Simulation summary

## RaRu$_2$O$_6$ (P$\bar{3}$1m, no. 162)
r2SCAN results
magnetic transition temperature (MFA): 942 K
T$_{CW}$: -933 K
magnon energy bandwidth: 208 meV
highest magnon speed: 74 km/s
lowest magnon propagation speed: 2.8 km/s

## Gd$_2$FeSbO$_7$ (Imma, no. 74)
r2SCAN+U results
magnetic transition temperature (MFA): 238 K
T$_{CW}$: -52 K
magnon energy bandwidth: 25 meV
highest magnon speed: 1.6 km/s

## AgCrHfS$_4$ (P2/m, no. 10)
r2SCAN results
magnetic transition temperature (MFA): 111 K
magnon energy bandwidth: 32 meV
lowest magnon propagation speed: 2.2 km/s

## Ni$_2$RuCu (P4/mmm, no. 123)
r2SCAN results
magnetic transition temperature (MFA): 114 K
magnon energy bandwidth: 318 meV